Calculated properties

trigonal trisodium hexachlororhodate [P-31c, #163] was studied in r2SCAN, where its me* in the ab plane equals 8.4 m₀ and its c-axis electron effective mass equals 2.7 m₀.
orthorhombic Y3Pd2Sn3 [Cmcm, #63] was studied in r2SCAN, where its per-atom electron population of the occupied Y(4d) states equals 2.0, its band center ε_4d − EF of occupied Y states equals -2.23 eV, its per-atom electron population of the occupied Pd(4d) states equals 9.3, its band center ε_4d − EF of occupied Pd states equals -3.47 eV, its per-atom electron population of the occupied Sn(5s) states equals 1.3 and its band center ε_5s − EF of occupied Sn states equals -7.83 eV.
amorphous (HfO2)0.565(SiO2)0.348(La2O3)0.087 was studied in r2SCAN+rVV10 (remark: a learned potential made the glass), where its mass density (ρ) equals 6.64 g cm⁻³.
rhombohedral MnRh3Zn3 [R-3m, #166] was studied in r2SCAN+SOC, where its orbital moment of Rh for c-axis magnetisation equals -0.011 Bohr magnetons and its orbital moment μL of Rh for spins parallel to the a axis equals -0.007 Bohr magnetons.
trigonal Hf2TaZrS8 [P3m1, #156] was studied in r2SCAN, where its mean density of states in a window of roughly ±0.4 eV centred on EF equals 0.234 states/eV per atom.
Within r2SCAN, LaNiIn2 [Cmcm] is found to have an abs(CQ) for Ni of 10.7 MHz, a position of the highest-frequency peak in the nickel NQR spectrum of 5.91 MHz, a zz component of the In electric-field-gradient tensor in its principal axis system of 9.35 ×10²¹ V/m², a quadrupole asymmetry parameter for indium of 0.21, an abs(CQ) for In of 175 MHz and a position of the highest-frequency peak in the indium NQR spectrum of 29.0 MHz.
Within r2SCAN+U, monoclinic Ba2FeAs2O6 [C2/m, #12] (at T = 300 K) is found to have a κL ∥ a (within one 100 nm grain) of 1.9 W/(m K), a phonon thermal conductivity in the b direction inside one 100 nm grain of 1.6 W/(m K) and a grain-interior phonon thermal conductivity parallel to c at 100 nm grain size of 0.77 W/(m K).
Within r2SCAN+rVV10, monoclinic Ga19P7Se13 [Cm, #8] is found to have a theoretical smallest direct gap of 0.95 eV.
Within PBEsol, ω-phase FeCu2Al7 is found to have a plasma energy ħω_p of 3.2 eV, an rms Fermi velocity of 0.47 ×10⁶ m/s, a ħω_ln of 22 meV, an Allen–Dynes root-mean-square phonon frequency ω2 of 26 meV, a λ⟨(ħω)²⟩ of 230 meV² and a median phonon energy weighted by α²F(ω)/ω of 22 meV.
Within SCAN, a Cl dopant on a Te site in trigonal FrKAg2Te2 [P-3m1, #164] (on 1 of 8 sublattice sites) (remark: doubtful: it includes the strain energy of another functional's geometry) is found to have a substitutional energy of 0.36 eV.
Within r2SCAN, monoclinic Mg2Si2AsP3 [C2, #5] is found to have a magnetic moment per atom of 0.00 μB per atom.
Within r2SCAN with HSE06 band edges, a Ba dopant on a Cs site in orthorhombic NH4CsF2 [Pnma, #62] (reservoirs: phases into which the host would decompose) is found to have a charge-state +1 formation energy (EF at the VB maximum) of -3.91 eV, a charge-state 0 formation energy (EF at the VB maximum) of 3.69 eV and a charge-state -1 formation energy (EF at the VB maximum) of 11.76 eV.
rhombohedral cadmium monosulfide [R3m, #160] was studied in r2SCAN+SOC, where its intrinsic Seebeck coefficient along the a axis at 900 K equals -666 uV/K and its undoped c-axis Seebeck coefficient at 900 K equals -772 uV/K.
Fm-3m Al(110) on Pm-3m BaSnO3(110), fit 4 was studied in r2SCAN+rVV10 (remark: this method failed a lab check: work of separation), where its work of separation equals 2.50 J/m2.
monoclinic CsCdAsS3 [P21/c, #14] was studied in r2SCAN+rVV10, where its C11 equals 30.8 GPa, its C12 equals 4.7 GPa, its C13 equals 15.4 GPa, its C22 equals 43.1 GPa, its C23 equals 12.5 GPa and its C33 equals 36.3 GPa.
A F dopant on an O site in trigonal Mg4Sb2O9 [P-3c1, #165] (Wyckoff site 12g, x = 0.03, y = 0.35, z = 0.91) was studied in r2SCAN with HSE06 band edges, where its emission linewidth at 300 K for hole capture by the 0 charge state equals 0.79 eV.
triclinic C7H8MnN4O3 [P-1, #2] was studied in HSE06, where its theoretical smallest direct gap equals 3.30 eV.
CaY3Ir [P21/m] was studied in r2SCAN, where its mean atomic volume equals 30.5 Å³ per atom.
hexagonal Si5P3H3 [P63, #173] was studied in r2SCAN, where its magnetic moment per atom equals 0.00 μB per atom.
Within vdW-DF3-opt1, Mg3Zn2CdS3Se3 [Cm] (remark: doubtful: it includes the strain energy of another functional's geometry) is found to have an E_mix (ref. MgZnSSe and MgCdSSe, both Cm) of 6.290 meV/atom.
MgCd4Se5 [I-4] was studied in r2SCAN+SOC, where its σ/τ (undoped, 900 K) equals 0.0011 ×10¹⁸ per Ω m s.
monoclinic KCuVBr5 [C2/c, #15] was studied in r2SCAN+U+rVV10, where its Curie temp. equals 33 K, its TMF equals 41 K, its Weiss constant θ equals 41 K, its bandwidth of the spin-wave dispersion equals 16 meV, its Dsw equals 81 meV Å² and its exchange constant A equals 0.29 pJ/m.
ScPdZn11 [C2/m] was studied in r2SCAN, where its Re εr at 633 nm wavelength equals -6.9 and its ε″(633 nm) equals 19.
Within r2SCAN+SOC, orthorhombic W2NiB2 [Immm, #71] (remark: The undoped crystal's own electrons and holes change the coefficient by 10 μV/K or more up to 10²¹ per cm³ at 300 K, up to 10²¹ at 600 K and up to 10²¹ at 900 K, and the second set's often at heavier doping and lower temperature too. Those values hang on the overlap, and on giving electrons and holes the same relaxation time. r2SCAN can close a real gap. HSE06 gives these bands no gap) is found to have a c-axis electrical conductivity per relaxation time σ/τ of the undoped material at 300 K of 94 ×10¹⁸ per Ω m s, a c-axis electrical conductivity per relaxation time σ/τ of the undoped material at 600 K of 110 ×10¹⁸ per Ω m s and a c-axis electrical conductivity per relaxation time σ/τ of the undoped material at 900 K of 120 ×10¹⁸ per Ω m s.